{"formula": "ilmenite nickel(II) titanate", "sg": "R-3", "xc": "DFT (PBEsol)", "unit cell volume (hexagonal axes, 30 atoms) [Å³]": 293.7}
{"formula": "Sc3Bi2Se", "sg": "Fddd", "xc": "r2SCAN meta-GGA", "unit cell volume [Å³]": 2381, "number of formula units Z": 16}
{"formula": "Pt2TiSe6", "sg": "P-3m1", "xc": "rVV10", "cell volume (9 atoms) [Å³]": 201.2, "volume per atom [Å³]": 22.36}
{"formula": "MnFeSe3", "sg": "Cmc21", "xc": "SevenNet-l3i5 (machine-learned potential)", "unit cell volume (Z = 4) [Å³]": 332.4}
{"formula": "MgSn2F6", "sg": "P21/c", "xc": "r2SCAN meta-GGA", "unit cell volume (Z = 2) [Å³]": 334.6, "volume per atom [Å³]": 18.59}
{"formula": "AlPd2Y", "sg": "P63/mmc", "xc": "HSE06 hybrid DFT", "cell volume [Å³]": 150.1, "number of formula units Z": 2}
{"formula": "AlGaTe3", "sg": "Cc", "xc": "HSE06 hybrid DFT", "unit-cell volume (20 atoms) [Å³]": 645.2}
{"formula": "TlCa2IO6", "sg": "R3", "xc": "MS-PBEl", "unit cell volume (hexagonal axes, 30 atoms) [Å³]": 485.3, "volume per atom [Å³]": 16.18}
{"formula": "Mn2AsCl", "sg": "P-3m1", "xc": "r2SCAN+U+rVV10", "unit-cell volume [Å³]": 190.4, "number of atoms in the cell": 8}
{"formula": "In2Mg2Te5", "sg": "P-3m1", "xc": "rev-vdW-DF2", "volume of the conventional unit cell [Å³]": 294.2, "number of formula units Z": 1}
{"formula": "AgAl", "sg": "P213", "xc": "DFT (PBEsol)", "unit cell volume (8 atoms) [Å³]": 131.0, "volume per atom [Å³]": 16.37}
{"formula": "MgSO3·5H2O", "sg": "P1", "xc": "r2SCANh", "cell volume (Z = 1) [Å³]": 166.2}